| compound | space group | theory | result | measured |
|---|---|---|---|---|
| hexagonal La₆PtAs₂ | P6̄2m, No. 189 | r²SCAN+rVV10 | net magnetization 0.026 T; spin polarization at E_F -4 % | - |
| monoclinic Pd₈Pt₂Cu | C2/m, No. 12 | r2SCAN meta-GGA | net magnetization 0.17 T; spin polarization at E_F -30 % | - |
| rhombohedral Na₆TlF₁₂ | R3̄, No. 148 | r2SCAN meta-GGA | net magnetization 0.13 T | - |
| monoclinic Ag₂PbIrCl₈ | P2/m, No. 10 | r²SCAN+rVV10 | net magnetization 0.035 T; spin polarization at E_F -40 % | - |
| tetragonal Y₂ScAuO | P4/mmm, No. 123 | r2SCAN meta-GGA | net magnetization 0.034 T; spin polarization at E_F -16 % | - |
| tetragonal Ba₂SrCaRh | P4/mmm, No. 123 | r2SCAN meta-GGA | net magnetization 0.037 T; spin polarization at E_F -24 % | - |
| monoclinic RbK₂CrCl₆ | P2₁/c, No. 14 | r²SCAN+U+rVV10 | net magnetization 0.12 T | - |
| cubic NiO (nickelous oxide) | Fm3̄m, No. 225 | r²SCAN+U | net magnetization 0.00 T; energy of the lowest non-ferromagnetic order relative to the ferromagnetic state -110 meV per magnetic atom | - |
| Ba3Lu2TcO9 | P-3m1 | r2SCAN meta-GGA | net magnetization 0.052 T; spin polarization at E_F 100 % | - |
| Sc3MgC | Pm-3m | r2SCAN meta-GGA | net magnetization 0.12 T; spin polarization at E_F -27 % | - |
| tetragonal Rh₂FeGe | I4/mmm, No. 139 | r2SCAN meta-GGA | net magnetization 0.89 T; spin polarization at E_F -5 % | Rh2FeGe (phase not stated): saturation moment per atom 0.547 μB (77 K, in 3 kOe) |
| monoclinic La₄RhInGe₄ | C2/m, No. 12 | r2SCAN meta-GGA | net magnetization 0.014 T; spin polarization at E_F -3 % | - |
| monoclinic Cr₅Te₄Se₄ | C2/m, No. 12 | r2SCAN meta-GGA | net magnetization 0.56 T; spin polarization at E_F 57 % | - |
| cubic BaSr₁₂Ag₆ | Im3̄, No. 204 | r2SCAN meta-GGA | net magnetization 0.001 T; spin polarization at E_F 4 % | - |
| tetragonal MnSn₄ | I4/mmm, No. 139 | r2SCAN meta-GGA | net magnetization 0.33 T; spin polarization at E_F 11 % | - |
| orthorhombic PuRuAsH₂ | Cmcm, No. 63 | r2SCAN meta-GGA | net magnetization 0.98 T; spin polarization at E_F 67 % | - |
| monoclinic BaSr₂BiO₆ | P2₁/c, No. 14 | r2SCAN meta-GGA | net magnetization 0.068 T; spin polarization at E_F -97 % | - |
| TlPbTiBr6 | P1 | r²SCAN+U+rVV10 | net magnetization 0.042 T | - |
| monoclinic Li₄GdSbO₆ | C2, No. 5 | r2SCAN meta-GGA | net magnetization 0.62 T | - |
| tetragonal SrEuGe₂N₄ | I4̄, No. 82 | r2SCAN meta-GGA | net magnetization 0.72 T | - |
| monoclinic RbBaFe₂Cl₈ | C2/m, No. 12 | r²SCAN+U+rVV10 | net magnetization 0.29 T; spin polarization at E_F -100 % | - |
| CaNi2O4 | I41/amd | r²SCAN+U | net magnetization 0.29 T | - |
| orthorhombic Pt₂GaCrO₈ | Cmmm, No. 65 | r2SCAN meta-GGA | net magnetization 0.11 T; spin polarization at E_F 66 % | - |
| tetragonal Cs₂EuP₄O₁₂ | I4̄, No. 82 | r2SCAN meta-GGA | net magnetization 0.25 T | - |